DFT results

Formula & Symmetry & Theory & Remark & Result \\
\hline
MnNi3Zn4 & P4/mmm, No. 123 & PBE & another spin order may be lower & magnetic moment 2.95 μB/formula unit \\
TlBa2Nb3O10 & P4/mmm, No. 123 & r2SCAN & - & net magnetic moment 0.00 μB per formula unit \\
Ho3AlC3 & Pmma, No. 51 & r²SCAN+D4 & 4f moments left out & net magnetic moment 0.00 μB per formula unit \\
Co2FePd & P4/nmm & LDA & another spin order may be lower & total magnetic moment 6.30 μB per formula unit \\
gadolinium oxide & C2/m, No. 12 & PBEsol & other calculations of this phase find no net moment & magnetic moment per formula unit 14.0 μB \\
Cs6OTe2 & Fm-3m & r²SCAN+rVV10 & - & magnetic moment 0.00 μB per formula unit \\
Pt4Zn11Al & P4/mmm, No. 123 & r2SCAN & - & net magnetic moment 0.00 μB/formula unit \\
Zr2FeIn & P4/mmm, No. 123 & r2SCAN & - & net magnetic moment per formula unit 0.91 μB \\
La6IrIn2 & P-62m, No. 189 & r2SCAN & - & total spin moment 0.81 μB per formula unit \\
Ca4Ag3Sn & R-3m & r2SCAN & - & total spin moment per formula unit 0.00 μB \\
Co7Al & Fm-3m, No. 225 & PBEsol+SOC & - & total magnetic moment per formula unit 10.06 μB \\
BaTh(BO3)2 & R-3 & r2SCAN & - & net magnetic moment 0.00 μB per formula unit \\
Ba3Sb2O6 & P-1 & r2SCAN & - & total magnetic moment 0.00 μB per formula unit \\
AlSiP & Pnma, No. 62 & LAK & - & magnetic moment 0.00 μB/formula unit \\
ZrNiPb & F-43m, No. 216 & r2SCAN & - & total spin moment 0.00 μB per formula unit \\
Zn5NiO6 & C2/m, No. 12 & r²SCAN+rVV10 & another spin order may be lower & total magnetic moment per formula unit 2.00 μB \\
Li3(SO4)Br & P63mc & r2SCAN & - & net moment per formula unit 0.00 μB \\
lithium manganese phosphate & Pnma, No. 62 & r²SCAN+U & - & net magnetic moment 0.00 μB per formula unit \\
Co3Fe3O6(BO3)2 & P2_1/m, No. 11 & r2SCAN & - & total magnetic moment 0.00 μB per formula unit \\
Ca2Cr5O10 & C2/m, No. 12 & r²SCAN+U & the magnetic order is undecided & net magnetic moment 8.00 μB per formula unit \\
CaNi2SbBi & P4/nmm, No. 129 & PBE & - & net magnetic moment 0.00 μB per formula unit \\
NaTiSe2 & R-3m, No. 166 & PBEsol & - & total magnetic moment per formula unit 0.48 μB \\
BaMoPO6 & P312 & rMS-RPBEl & not the ground state & magnetic moment 1.00 μB/formula unit \\
delafossite LuAgO2 & R-3m, No. 166 & r2SCAN & - & net moment 0.00 μB/formula unit \\